DFT results

TaW$_{7}$ (Im-3m, #229), dilute La impurity by r2SCAN meta-GGA (remark: it replaces Ta) -> enthalpy of dissolution per solute atom at saturation 4.54 eV, ΔV 5.9 Å³ per solute atom
SrAgScSe$_{3}$ (C2/m, #12) by r2SCAN meta-GGA -> ∂E$_{g}$/∂p -33.6 meV/GPa, computed hydrostatic deformation potential of the gap (dE_g/dlnV) 1.94 eV, computed V(∂E$_{g}$^dir/∂V) 1.76 eV, bulk modulus B 57.7 GPa